{"compound": "hexagonal close-packed zinc", "method": "optB88-vdW", "unit cell volume [Å³]": 31.18, "number of atoms in the cell": 2}
{"compound": "OsO4 (osmium tetroxide)", "space_group": "C2/c, no. 15", "method": "LAK", "cell volume V (20 atoms) [Å³]": 300.4, "volume per atom [Å³]": 15.02}
{"compound": "Ba2SnOS3", "space_group": "Ama2", "method": "r2SCAN+rVV10", "conventional cell volume [Å³]": 736.1, "number of atoms in the cell": 28}
{"compound": "SbAsI6", "space_group": "R3, no. 146", "method": "r2SCAN+D3(BJ)", "unit cell volume (hexagonal axes, 24 atoms) [Å³]": 950.2, "volume per atom [Å³]": 39.59}
{"compound": "CoIr3", "space_group": "Imm2, no. 44", "method": "MACE-MPA-0 (machine-learned potential)", "unit cell volume (8 atoms) [Å³]": 109.5, "volume per atom [Å³]": 13.69}
{"compound": "ordered Sn0.25Ge0.75S0.25Te0.75", "space_group": "Pm, no. 6", "method": "DFT-r2SCAN", "unit cell volume (8 atoms) [Å³]": 223.4}
{"compound": "rutile titanium dioxide", "space_group": "P42/mnm, no. 136", "method": "WC", "conventional cell volume [Å³]": 62.35, "number of atoms in the cell": 6}
{"compound": "SrBiFeZrO6", "space_group": "R3, no. 146", "method": "DFT-r2SCAN", "remark": "not the ground state", "unit cell volume (hexagonal axes, Z = 3) [Å³]": 399.4}
{"compound": "GdNbN2", "space_group": "R-3m, no. 166", "method": "DFT-r2SCAN", "unit cell volume (hexagonal axes) [Å³]": 150.2, "number of atoms in the cell": 12, "volume per atom [Å³]": 12.52}
{"compound": "ordered Mg0.25Zn0.75S0.75Se0.25", "space_group": "P3m1, no. 156", "method": "PET-OMAD-S (machine-learned potential)", "conventional cell volume (8 atoms) [Å³]": 166.4}
{"compound": "CrPt5", "space_group": "P4/mmm, no. 123", "method": "PET-OMat-S (machine-learned potential)", "volume of the conventional unit cell [Å³]": 89.62, "number of formula units Z": 1, "volume per atom [Å³]": 14.94}
{"compound": "YbB12 (ytterbium dodecaboride)", "space_group": "Fm-3m, no. 225", "method": "SCAN+rVV10", "volume of the conventional unit cell [Å³]": 414.8, "number of atoms in the cell": 52}
{"compound": "Mg2Li", "space_group": "C2/c, no. 15", "method": "DFT (LDA)", "unit cell volume [Å³]": 242.8, "number of atoms in the cell": 12}
{"compound": "WP2O7", "space_group": "P21/c, no. 14", "method": "DFT-r2SCAN", "cell volume V [Å³]": 282.0, "number of atoms in the cell": 20}
{"compound": "Y3AuAg2", "space_group": "P-3m1, no. 164", "method": "BEEF-vdW", "volume of the conventional unit cell (6 atoms) [Å³]": 145.3}
{"compound": "La3Se4Br", "space_group": "C2/m, no. 12", "method": "SevenNet-l3i5 (machine-learned potential)", "unit cell volume [Å³]": 1039, "number of formula units Z": 4}
{"compound": "rhombohedral antimony", "space_group": "R-3m, no. 166", "method": "DFT-PBEsol", "volume of the unit cell (hexagonal axes, 6 atoms) [Å³]": 178.9}
{"compound": "Li2TaNbO6", "space_group": "Pmm2", "method": "DFT-PBEsol", "cell volume (10 atoms) [Å³]": 123.4}
{"compound": "CdZn2Te2S", "space_group": "Cmc21, no. 36", "method": "r2SCAN+rVV10", "unit cell volume (24 atoms) [Å³]": 644.4}
{"compound": "ThCr2Si2-type BaPd2As2", "space_group": "I4/mmm, no. 139", "method": "optB88-vdW", "unit cell volume [Å³]": 215.6, "number of atoms in the cell": 10}
{"compound": "Si2O3Br2", "space_group": "R3, no. 146", "method": "DFT-r2SCAN", "volume of the conventional unit cell (hexagonal axes, 42 atoms) [Å³]": 899.2}
{"compound": "MgNiP", "space_group": "Pnma", "method": "DFT-r2SCAN", "cell volume V [Å³]": 161.2, "number of atoms in the cell": 12}
{"compound": "Cd2HgCu2S5", "space_group": "R3m, no. 160", "method": "MACE-MPA-0 (machine-learned potential)", "volume of the conventional unit cell (hexagonal axes, Z = 3) [Å³]": 681.0}
{"compound": "K2MnCl4Br2", "space_group": "I4/mmm, no. 139", "method": "DFT-PBEsol", "unit-cell volume (Z = 2) [Å³]": 470.1}
{"compound": "Pd5SnP", "space_group": "P4/mmm, no. 123", "method": "DFT-r2SCAN", "cell volume V (Z = 1) [Å³]": 109.2}
{"compound": "CaSnTe2", "space_group": "R-3m, no. 166", "method": "DFT-r2SCAN", "unit cell volume (hexagonal axes, Z = 3) [Å³]": 395.7}
{"compound": "C16H16O5", "space_group": "P21, no. 4", "method": "r2SCAN+rVV10", "unit cell volume [Å³]": 646.8, "number of atoms in the cell": 74}
{"compound": "Nb2Si3C5", "space_group": "R3m", "method": "DFT-r2SCAN", "unit cell volume (hexagonal axes, 30 atoms) [Å³]": 355.3, "volume per atom [Å³]": 11.84}
{"compound": "SrNb2Se4", "space_group": "Pbcm, no. 57", "method": "DFT-HSE06", "cell volume V (28 atoms) [Å³]": 663.6}
{"compound": "MoAl3", "space_group": "P63/mmc, no. 194", "method": "EAM (force field)", "cell volume [Å³]": 138.0, "number of atoms in the cell": 8}
{"compound": "K2Na4Sr12O15", "space_group": "I4/mmm, no. 139", "method": "r2SCAN+rVV10", "cell volume V [Å³]": 1091, "number of atoms in the cell": 66}
{"compound": "Zn3Hg2S4Te", "space_group": "Imm2, no. 44", "method": "DFT-HSE06", "unit-cell volume [Å³]": 477.3, "number of formula units Z": 2}